Calculated properties

crystal; space group; method; result
trigonal Li2GeF6; P321; r2SCAN; "max. EO coefficient rij 0.15 pm/V; maximum electro-optic figure of merit n³r 0.43 pm/V; maximum electro-optic figure of merit n³r/ε (ε along the field) 0.07 pm/V"
rhombohedral Ni3Co3Te8; R-3m; r2SCAN; ρλ along the worst axis 26.3 ×10⁻¹⁶ Ω m²